Q: What does DFT (r2SCAN) give for BaOs4Sb12 [Im-3, #204]?
A: The convex hull distance ΔE_hull is 0.0 meV/atom, the cohesive energy is 4.06 eV per atom, the DOS at EF is 0.75 per eV per atom, the unrenormalised electronic heat capacity coefficient is 30.1 mJ/(mol K²), the ρ is 9.43 g/cc and the formation energy per atom including spin-orbit coupling is -0.230 eV per atom.
In experiments on it, the Sommerfeld coefficient is 46.1 mJ/(mol K²) (filled skutterudite, C/T extrapolated to 0 K).

Q: What does r²SCAN+rVV10 give for SmTe3 [Cmcm] (remark: 4f levels left out)?
A: The convex hull distance ΔE_hull is 0.0 meV/atom, the DOS at EF is 0.20 per eV per atom, the unrenormalised electronic heat capacity coefficient is 1.88 mJ/(mol K²), the ρ is 7.22 g/cc and the formation energy per atom including spin-orbit coupling is -1.133 eV per atom.

Task: estimate the DFT (r2SCAN) result for BaIrIn [P21/c].
Answer: convex hull distance ΔE_hull 96 meV/atom, cohesive energy 4.27 eV per atom, DOS at EF 0.44 per eV per atom, unrenormalised electronic heat capacity coefficient 3.12 mJ/(mol K²), ρ 8.23 g/cc and formation energy per atom including spin-orbit coupling -0.402 eV per atom

Task: estimate the DFT (r2SCAN) result for Y2NiAg [Amm2, #38].
Answer: convex hull distance ΔE_hull 58 meV/atom, cohesive energy 4.23 eV per atom, DOS at EF 0.59 per eV per atom, unrenormalised electronic heat capacity coefficient 5.52 mJ/(mol K²) and ρ 6.39 g/cc

Task: estimate the DFT (r2SCAN) result for Ti5N2 [C2/c].
Answer: convex hull distance ΔE_hull 30 meV/atom, cohesive energy 5.93 eV per atom, DOS at EF 0.52 per eV per atom, unrenormalised electronic heat capacity coefficient 8.68 mJ/(mol K²) and ρ 4.83 g/cc

Q: What does DFT (r2SCAN) give for TiCrAs [P-62m, #189]?
A: The convex hull distance ΔE_hull is 82 meV/atom, the cohesive energy is 4.31 eV per atom, the DOS at EF is 0.68 per eV per atom, the unrenormalised electronic heat capacity coefficient is 4.83 mJ/(mol K²) and the ρ is 6.48 g/cc.

Q: What does DFT (r2SCAN) give for La3Ga2 [P4/mbm]?
A: The convex hull distance ΔE_hull is 25 meV/atom, the cohesive energy is 4.05 eV per atom, the DOS at EF is 0.93 per eV per atom, the unrenormalised electronic heat capacity coefficient is 11.00 mJ/(mol K²) and the ρ is 6.18 g/cc.

Task: estimate the DFT (r2SCAN) result for TaBe3 [R-3m, #166].
Answer: convex hull distance ΔE_hull 0.0 meV/atom, cohesive energy 5.10 eV per atom, DOS at EF 0.25 per eV per atom, unrenormalised electronic heat capacity coefficient 2.36 mJ/(mol K²), ρ 8.32 g/cc and formation energy per atom including spin-orbit coupling -0.265 eV per atom
Experimentally, TaBe3 (R-3m) has a density of 8.345 g/cm³ (X-ray density).